Calculated properties

orthorhombic KF3 (Pnnm) (temperature: 300) was studied in PET-OMAD, anharmonic (SCPH), at 300 K (on a structure that the potential relaxed and DFT didn't), where its S_vib (300 K, SCPH, MLIP) equals 137.2 J/(mol K).